Within HSE06, Al on C's site next to a vacancy of C in C (Fd-3m) (remark: Al_C–v_C(-3) may not be converged; shallow levels aren't counted) is found to have a lowest stable charge state q_min of -3 e.
Cs3Tl2Br5Cl2 (No. 139) was studied in r2SCAN+rVV10, where its Im ε_inter at ħω = 3 eV equals 1.2 and its Im ε_inter at ħω = 5 eV equals 0.78.
CsLaCo2Br8 (No. 148) was studied in r2SCAN+U+rVV10, where its dNN(Co–Br) equals 2.34 angstrom, its dNN(La–Br) equals 2.95 angstrom and its dNN(Cs–Br) equals 3.86 angstrom.
Tl2CaTe2 (No. 164) (start: r²SCAN) was studied in G₀W₀@r2SCAN, where its lowest direct r2SCAN+G0W0 bandgap equals 2.26 eV and its Eg,dir − Eg (G0W0 on r2SCAN) equals 1.11 eV.
NaHgSbSe4 (No. 82) was studied in HSE06 (remark: doubtful), where its reciprocal of the direction-averaged inverse hole effective mass equals 1.346 m0.
Within MS1, neutral Va_Se (site 3 of 3) in Zr2TiSe6 (No. 164) (36-atom supercell, referenced to the pure elements) (remark: doubtful: it includes the strain energy of another functional's geometry) is found to have an energy of formation of 3.29 eV.
Within r2SCAN+rVV10, a (201)-oriented surface of Sb2AsSe (No. 8) (Se-terminated, with As beneath) is found to have a work function Φ of 4.89 eV.
AlPSeS3 (No. 1) (T = 600 K) was studied in r²SCAN, where its cubic-to-harmonic force ratio in percent at classical thermal displacements equals 22, its percent of heat-carrying phonon scattering due to four-phonon processes equals 20 and its percent of lattice heat conduction due to interband phonon tunneling equals 3.
Within r²SCAN, Li4IrO4 (I4/m) is found to have an incompressibility of 66 GPa.
Within dielectric-dependent PBE0, a film of a-MgSiO3 on Ge7Sn (remark: a learned potential made the glass; this method failed its lab check) is found to have a computed gate dielectric bandgap of 7.861 eV.
La2Au6Sn (No. 164) was studied in r²SCAN, where its modulus of rigidity equals 18.8 GPa, its Young's modulus E equals 52.8 GPa, its Poisson's ratio (μ) equals 0.41, its density equals 12.9 g cm⁻³, its bulk modulus equals 93.8 GPa and its universal anisotropy factor AU equals 3.4.
Within r²SCAN, BaAgIn2Ga (No. 107) is found to have a number of 5p electrons per barium atom in filled states of 6.0, a barium 5p band centre (filled states only, Fermi level at zero) of -13.70 eV, a number of 4d electrons per silver atom in filled states of 9.8, a silver 4d band centre (filled states only, Fermi level at zero) of -5.10 eV, a number of 5s electrons per indium atom in filled states of 1.2 and an indium 5s band centre (filled states only, Fermi level at zero) of -5.33 eV.
Within r²SCAN, CdGeTeO6 (No. 149) is found to have a me* of 0.28 m0.
Within r2SCAN+rVV10 with HSE06 band edges, O_i in Bi2OS2 (No. 129) is found to have a 0–0 transition energy for electron capture starting from charge state +4 of 0.68 eV, a lattice reorganization energy λ (e⁻ capture, initial q = +4) of 0.65 eV, an average phonon energy for electron capture in charge state +4 of 28 meV, a lower limit of the Huang-Rhys parameter for electron capture at q = +4 of 22.9 and a classical electron capture barrier for charge state +4 of 0.00 eV.
Within r²SCAN, TbHg (Pm-3m) is found to have an average net Bader charge per Tb atom of 1.53 e and an average net Bader charge per Hg atom of -1.53 e.
Sr3YTe4 (No. 65) was studied in r2SCAN+rVV10, where its real part of the dielectric constant at a wavelength of 633 nm equals 4.2 and its imaginary permittivity ε″ at 633 nm equals 0.73.